DFT results

With r2SCAN, we obtain for K2Ga2As2O (space group C2/m) a Ga–O nearest-neighbor distance of 1.88 Å, a Ga–As nearest-neighbor distance of 2.49 Å and a K–O nearest-neighbor distance of 2.91 Å. Calculations on SrMgAl4 (space group P6/mmm) with r2SCAN yield a nearest-neighbour Al–Al distance of 2.67 Å, a Mg–Al nearest-neighbor distance of 3.03 Å and a Sr–Al nearest-neighbor distance of 3.46 Å. Calculations on C16H15N (space group P2_1) with r²SCAN+rVV10 yield a H–N nearest-neighbor distance of 1.01 Å, a C–H nearest-neighbor distance of 1.08 Å, a C–N nearest-neighbor distance of 1.36 Å and a nearest-neighbour C–C distance of 1.38 Å. Calculations on VMnIrAl (space group F-43m) with r2SCAN yield a Mn–Al nearest-neighbor distance of 2.55 Å, a V–Ir nearest-neighbor distance of 2.55 Å and a V–Mn nearest-neighbor distance of 2.55 Å. Calculations on YCoAsH (space group P4/nmm) with r2SCAN yield an Y–H nearest-neighbor distance of 2.31 Å and a Co–As nearest-neighbor distance of 2.33 Å. With r2SCAN, we obtain for BaCu2Al2 (space group I4/mmm) a Cu–Al nearest-neighbor distance of 2.48 Å and a Ba–Cu nearest-neighbor distance of 3.46 Å. Calculations on Ba3MgTaNbO9 (space group P3m1) with r2SCAN yield a Nb–O nearest-neighbor distance of 1.92 Å, a Ta–O nearest-neighbor distance of 1.93 Å, a Mg–O nearest-neighbor distance of 2.11 Å and a Ba–O nearest-neighbor distance of 2.88 Å. With r²SCAN+U, we obtain for FeNb2O6 (space group P21/c) a Nb–O nearest-neighbor distance of 1.79 Å and a Fe–O nearest-neighbor distance of 2.03 Å. Calculations on Ba2SrO3 (space group P-3m1) with r2SCAN yield a Sr–O nearest-neighbor distance of 2.64 Å and a Ba–O nearest-neighbor distance of 2.74 Å. Calculations on Zr2Zn3 (space group P4/mbm) with r2SCAN yield a nearest-neighbour Zn–Zn distance of 2.46 Å and a Zr–Zn nearest-neighbor distance of 2.76 Å. Calculations on CuGaHfSe3 (space group Cmcm) with r2SCAN yield a Cu–Se nearest-neighbor distance of 2.39 Å, a Hf–Se nearest-neighbor distance of 2.69 Å and a Ga–Se nearest-neighbor distance of 3.06 Å. Calculations on K2LiAsO4 (space group C2/m) with r2SCAN yield an As–O nearest-neighbor distance of 1.69 Å, a Li–O nearest-neighbor distance of 1.92 Å and a K–O nearest-neighbor distance of 2.64 Å. Calculations on Bi2CuF11 (space group P-1) with r2SCAN yield a Cu–F nearest-neighbor distance of 1.87 Å and a Bi–F nearest-neighbor distance of 2.00 Å. Calculations on Ba3Ga2Sn4 (space group C2/m) with r2SCAN yield a Ga–Sn nearest-neighbor distance of 2.74 Å and a Ba–Ga nearest-neighbor distance of 3.36 Å. Calculations on CaLa2Ni9 (space group R3m) with r2SCAN yield a nearest-neighbour Ni–Ni distance of 2.43 Å, a Ca–Ni nearest-neighbor distance of 2.89 Å and a La–Ni nearest-neighbor distance of 2.89 Å. With r2SCAN, we obtain for BaSnV2O8 (space group C2/m) a V–O nearest-neighbor distance of 1.65 Å, a Sn–O nearest-neighbor distance of 2.03 Å and a Ba–O nearest-neighbor distance of 2.75 Å. With r2SCAN, we obtain for HfPd2Zn (space group Pmmn) a Pd–Zn nearest-neighbor distance of 2.70 Å and a Hf–Pd nearest-neighbor distance of 2.73 Å. Calculations on PrErH2Cl4 (space group P-6m2) with r²SCAN+rVV10 yield an Er–H nearest-neighbor distance of 2.20 Å, a Pr–H nearest-neighbor distance of 2.20 Å, an Er–Cl nearest-neighbor distance of 2.78 Å and a Pr–Cl nearest-neighbor distance of 2.87 Å. With r2SCAN, we obtain for Ba4La2Ti3Nb2O18 (space group R-3m) a Nb–O nearest-neighbor distance of 1.87 Å, a Ti–O nearest-neighbor distance of 1.93 Å, a La–O nearest-neighbor distance of 2.56 Å and a Ba–O nearest-neighbor distance of 2.77 Å. Calculations on Cu4Zn3Al2 (space group P-3m1) with r2SCAN yield a Cu–Zn nearest-neighbor distance of 2.50 Å and a Cu–Al nearest-neighbor distance of 2.53 Å. With r2SCAN, we obtain for TiIrSn (space group Cm) a Ti–Ir nearest-neighbor distance of 2.58 Å and an Ir–Sn nearest-neighbor distance of 2.63 Å. With r²SCAN+rVV10, we obtain for C16H15N3O (space group P21) a C–H nearest-neighbor distance of 1.08 Å, a C–O nearest-neighbor distance of 1.22 Å, a nearest-neighbour N–N distance of 1.30 Å, a C–N nearest-neighbor distance of 1.36 Å and a nearest-neighbour C–C distance of 1.38 Å. Calculations on Ra2FeWO6 (space group I4/mmm) with r²SCAN+U yield a W–O nearest-neighbor distance of 1.93 Å, a Fe–O nearest-neighbor distance of 2.07 Å and a Ra–O nearest-neighbor distance of 2.92 Å. With r2SCAN, we obtain for Na2LuMoO4(PO4) (space group Ibca) a P–O nearest-neighbor distance of 1.53 Å, a Mo–O nearest-neighbor distance of 1.75 Å, a Lu–O nearest-neighbor distance of 2.22 Å and a Na–O nearest-neighbor distance of 2.28 Å. With r²SCAN+rVV10, we obtain for La7GeP5 (space group Cmcm) a La–P nearest-neighbor distance of 2.88 Å and a La–Ge nearest-neighbor distance of 3.07 Å. With r2SCAN, we obtain for Zr6TiPd (space group I4/mmm) a Zr–Pd nearest-neighbor distance of 2.94 Å, a Zr–Ti nearest-neighbor distance of 2.94 Å and a nearest-neighbour Zr–Zr distance of 3.08 Å. Calculations on Y2PdCu2 (space group C2/m) with r2SCAN yield a nearest-neighbour Cu–Cu distance of 2.48 Å, a Pd–Cu nearest-neighbor distance of 2.53 Å, an Y–Pd nearest-neighbor distance of 2.90 Å and an Y–Cu nearest-neighbor distance of 2.91 Å. Calculations on Sc2HfRh3 (space group Cmmm) with r2SCAN yield a Hf–Rh nearest-neighbor distance of 2.76 Å and a Sc–Rh nearest-neighbor distance of 2.80 Å. Calculations on BaSr2Ga2 (space group Cmc21) with r²SCAN+rVV10 yield a nearest-neighbour Ga–Ga distance of 2.65 Å, a Sr–Ga nearest-neighbor distance of 3.27 Å and a Ba–Ga nearest-neighbor distance of 3.36 Å. Calculations on K2ThIrO6 (space group Fm-3m) with r2SCAN yield an Ir–O nearest-neighbor distance of 1.92 Å, a Th–O nearest-neighbor distance of 2.28 Å and a K–O nearest-neighbor distance of 2.98 Å. With r2SCAN, we obtain for AgNbS2 (space group P6_3/mmc) an Ag–S nearest-neighbor distance of 2.39 Å and a Nb–S nearest-neighbor distance of 2.48 Å. Calculations on C14H12BNO8 (space group P-1) with r²SCAN+rVV10 yield a H–O nearest-neighbor distance of 0.98 Å, a H–N nearest-neighbor distance of 1.06 Å, a C–H nearest-neighbor distance of 1.08 Å, a C–O nearest-neighbor distance of 1.23 Å, a B–O nearest-neighbor distance of 1.35 Å and a nearest-neighbour C–C distance of 1.38 Å.